Simulation summary

Crystal  Symmetry  Case  Functional  Remark  Result
NbCoNiAl  F-43m  at 1.5 GPa  PBEsol+DMFT  -  electronic heat capacity coefficient γ 17.956 mJ/(mol K²)
non-crystalline CH (atomic ratio C:H = 81:19, 2.206 g/cc)  -  -  r2SCAN+rVV10  a learned potential made the glass  vibrational entropy at 300 K 0.640 k_B per atom; zero-point energy 194 meV/atom
Ti4In2ON  P-3m1  -  r2SCAN  -  energy above hull 58 meV/atom; cohesive energy 5.21 eV/atom; states at Fermi level 0.62 per eV per atom; unenhanced Sommerfeld coefficient 11.76 mJ/(mol K²); density 6.56 g/cm³
cubic Co4 Nb1 W1  F-43m  -  PBEsol+DMFT  -  electronic heat capacity coefficient γ 37.422 mJ/(mol K²)
orthorhombic La11 Mg9 Ni4  Cmmm  -  r2SCAN  -  energy above hull 8 meV/atom; cohesive energy 3.40 eV/atom; states at Fermi level 0.85 per eV per atom; unenhanced Sommerfeld coefficient 48.0 mJ/(mol K²); density 4.92 g/cm³
SrCoIrGe2  I-4m2  -  r2SCAN  -  energy above hull 12 meV/atom; cohesive energy 4.81 eV/atom; states at Fermi level 0.28 per eV per atom; unenhanced Sommerfeld coefficient 3.30 mJ/(mol K²); density 8.75 g/cm³; formation energy with spin-orbit coupling -0.522 eV/atom
6H-Ba₃Cr₂MoO₉  -  -  r2SCAN+U  -  vibrational entropy (50 K) 22 J/(mol K); vibrational entropy (100 K) 81 J/(mol K); vibrational entropy (200 K) 207 J/(mol K); vibrational entropy (298 K) 314 J/(mol K); vibrational entropy (600 K) 543 J/(mol K); vibrational entropy (1000 K) 726 J/(mol K)
monoclinic Co1 La2 Ni1 Ru2  C2/m  -  PBEsol+DMFT  -  electronic heat capacity coefficient γ 51.282 mJ/(mol K²)